At the r2SCAN with spin–orbit coupling level, holes in Ba5Sb2OSe in P4/mmm (remark: The undoped crystal's own electrons and holes change the coefficient by 10 μV/K or more up to 10¹⁸ per cm³ at 900 K, and the second set's often at heavier doping and lower temperature too. Those values hang on the gap, and on giving electrons and holes the same relaxation time. r2SCAN usually makes a gap too narrow) shows a S at carrier concentration 1e+18 cm⁻³ and T = 900 K of 367 μV K⁻¹, a S at carrier concentration 1e+19 cm⁻³ and T = 900 K of 331 μV K⁻¹, a S at carrier concentration 1e+20 cm⁻³ and T = 900 K of 158 μV K⁻¹ and a S at carrier concentration 1e+21 cm⁻³ and T = 900 K of 73 μV K⁻¹.
According to r²SCAN, Ti3Sc2Ge4 in #14 has an energy width of the hyperbolic regime of 0.00 eV, a C*_ab of 3, a perceptual lightness L* of 74, a CIELAB a* of 0.00, a b* of 3 and a minimum plasma frequency over polarization directions of 2.14 eV.